Calculated properties

formula & space group & functional & result \\
\hline
HfZrNi4 & F-43m & PBEsol+DMFT & electronic specific-heat coefficient γ 13.626 mJ/(mol K²) \\
MgFeSn2 & Cmcm & r2SCAN & energy above hull (E_hull) 205 meV per atom; cohesive energy 3.12 eV atom⁻¹; Fermi-level density of states 0.48 per eV per atom; bare Sommerfeld coefficient 4.56 mJ/(mol K²); crystallographic density D_x 6.56 g cm⁻³; ΔH_f (incl. SOC) 0.109 eV atom⁻¹ \\
Ru4PdGa5 & P4/mmm & PBEsol+DMFT & electronic specific-heat coefficient γ 22.73 mJ/(mol K²) \\
Zr8Co4SnSb3 & Cm & PBEsol+DMFT & electronic specific-heat coefficient γ 32.56 mJ/(mol K²) \\